First-principles data

[r²SCAN] RhSbP (P21/c), at 600 K: 50% quantile of the κL-weighted phonon frequency distribution = 66 cm-1, 90% quantile of the κL-weighted phonon frequency distribution = 125 cm-1
[r²SCAN] Sc-Co-Rh-Sn compound ScCoRhSn (F-43m): rigidity modulus = 74 GPa, E-modulus = 189 GPa
[AM05] Y3PdCu2 (P4/mmm): near-Fermi-level density of states (DOS, window half-width ≈ 0.4 eV) = 0.751 states/eV per atom
[BEEF-vdW] ilmenite-type MgSiO3: heat of formation = -2.69 eV/atom [experiment: formation enthalpy -1486.6 kJ/mol (ilmenite, 298.15 K)]